{"formula": "fcc titanium", "xc": "r2SCAN meta-GGA", "closest Ti–Ti contact distance [Å]": 2.91}